LDA+SOC run on tin disulfide (SnS2) [P42/nmc, tetragonal] finished: unit cell volume = 143.9 Å³, number of formula units Z = 2
DFT (PBEsol) run on Sr3MnN3 [Cmcm, orthorhombic] finished: cell volume V (Z = 4) = 487.8 Å³
PET-OMat-S+D3(BJ) (machine-learned potential) run on W3MoS4Se4 [P3m1, trigonal] finished: cell volume = 224.7 Å³, number of atoms in the cell = 12, volume per atom = 18.73 Å³
DFT (PBEsol) run on Fe2AlB2 MAB phase finished: cell volume = 88.97 Å³, number of atoms in the cell = 10
r2SCAN meta-GGA run on Mn2VO4 [C2/m] (remark: not the ground state) finished: volume of the unit cell (Z = 2) = 168.0 Å³
PET-MAD-S 1.6 (machine-learned potential) run on W5Mo [P4/mmm, tetragonal] finished: unit-cell volume = 95.50 Å³, number of atoms in the cell = 6
vdW-DF2 run on Pt7Cu [Fm-3m, cubic] finished: conventional cell volume (32 atoms) = 543.0 Å³
r2SCAN meta-GGA run on Ta2Cr2C3 [R-3m, rhombohedral] finished: volume of the unit cell (hexagonal axes) = 235.2 Å³, number of formula units Z = 3, volume per atom = 11.20 Å³
PET-MAD-S 1.6 (machine-learned potential) run on InGaAlN3 [Cm, monoclinic] finished: unit cell volume = 147.3 Å³, number of formula units Z = 2, volume per atom = 12.27 Å³
r2SCAN+D4 run on AsIO4 [P4/n, tetragonal] finished: conventional cell volume = 190.0 Å³, number of formula units Z = 2, volume per atom = 15.83 Å³
vdW-DF2 run on wurtzite GaSb [P63mc] finished: conventional cell volume = 135.1 Å³, number of atoms in the cell = 4
r2SCAN+rVV10 run on Ni5SiSe2 [I4/mmm, tetragonal] finished: unit cell volume = 223.2 Å³, number of formula units Z = 2
r2SCAN meta-GGA run on In3GaAs3P [P4/mmm, tetragonal] finished: unit cell volume = 172.0 Å³, number of formula units Z = 1
DFT (PBE) run on scandium tantalate (ScTaO4) [P21/c, monoclinic] finished: conventional cell volume (24 atoms) = 288.2 Å³
r2SCAN meta-GGA run on BaCaZn2 [Pmmn] finished: cell volume V = 259.6 Å³, number of formula units Z = 2
DFT (PBEsol) run on Sr2MgAl7 [P-4m2, tetragonal] finished: conventional cell volume = 224.3 Å³, number of formula units Z = 1